According to r2SCAN, Cr2Co21B6 (space group Fm-3m) has an electronic density of states at the Fermi level N(EF) of 0.93 per eV per atom.